Computed values

- CaSr3Pd (I4mm): AM05 cell volume 422.6 Å³, number of formula units Z 2
- BiIn2SbTe6 (Cm): r²SCAN+D3(BJ) cell volume 654.5 Å³, number of formula units Z 2, volume per atom 32.73 Å³
- Mg5AgIn4 (P4/mmm): PET-OMat-S (machine-learned potential) cell volume 224.7 Å³, number of formula units Z 1
- L12 Fe3Pt: r²SCAN0 cell volume (Z = 1) 53.56 Å³